Compound, Space group, Functional, C_abs/V of a small sphere in water (400–700 nm) [μm²/μm³], C_abs/V of a small sphere in water (700–1350 nm) [μm²/μm³]
Fe2CoGe, "P4/mmm, No. 123", DFT-r2SCAN, 20, 5.0